ScFe2Pt9 (space group No. 123)
functional: r2SCAN
C11: 332 GPa
C12: 187 GPa
C13: 195 GPa
C33: 328 GPa
C44: 123 GPa
C66: 112 GPa

Ti8VBi2 (space group No. 12)
functional: r2SCAN
C46: 0.3 GPa

Sc3Ge2 (space group No. 148)
functional: r2SCAN
C11: 182 GPa
C12: 46.8 GPa
C13: 40.5 GPa
C33: 118 GPa
C44: 45.1 GPa
C14: 2.3 GPa

CrRh4Zn3 (space group No. 123)
functional: r2SCAN
C11: 336 GPa
C12: 102 GPa
C13: 163 GPa
C33: 271 GPa
C44: 118 GPa
C66: 58.5 GPa

Y2MnGa6 (space group No. 225)
functional: r2SCAN
C11: 183 GPa
C12: 32.8 GPa
C44: 30.8 GPa

AgNbS2 (space group No. 194)
functional: r2SCAN
C11: 158 GPa
C12: 40.2 GPa
C13: 57.3 GPa
C33: 303 GPa
C44: 10.9 GPa

TlTa3O6(SeO3)2 (space group P-3m1)
functional: r2SCAN
C11: 212 GPa
C12: 78.4 GPa
C13: 27.9 GPa
C33: 48.2 GPa
C44: 7.4 GPa
C14: 3.4 GPa

Ca2ZnBiAs (space group No. 11)
functional: r²SCAN+rVV10
C44: 24.2 GPa
C55: 9.5 GPa
C66: 26.6 GPa
C15: 9.2 GPa
C25: 0.6 GPa
C35: -1.1 GPa

Sc6SnSb5 (space group No. 12)
functional: r²SCAN+rVV10
C11: 115 GPa
C12: 41.8 GPa
C13: 57.5 GPa
C22: 115 GPa
C23: 57.9 GPa
C33: 98.6 GPa

Ag2Cr3SbS8 (space group R-3m)
functional: r2SCAN
C11: 125 GPa
C12: 59.3 GPa
C13: 57.7 GPa
C33: 153 GPa
C44: 30.1 GPa
C14: 8.4 GPa

NbCoP (space group No. 62)
functional: r2SCAN
C44: 148 GPa
C55: 132 GPa
C66: 155 GPa

GeSb3Te6 (space group No. 11)
functional: r²SCAN+rVV10
remark: elastically unstable
C46: 5.0 GPa

Sc7C5 (space group No. 12)
functional: r2SCAN
C11: 258 GPa
C12: 56.7 GPa
C13: 88.3 GPa
C22: 291 GPa
C23: 55.0 GPa
C33: 219 GPa

CsK2O (space group P-1)
functional: r²SCAN+rVV10
C45: -0.1 GPa
C46: 0.1 GPa
C56: 0.0 GPa

Y2IrSn4 (space group No. 38)
functional: r2SCAN
C44: 19.7 GPa
C55: 24.0 GPa
C66: 33.6 GPa

Sc4PdGa12 (space group Im-3m)
functional: r2SCAN
C11: 167 GPa
C12: 57.5 GPa
C44: 52.4 GPa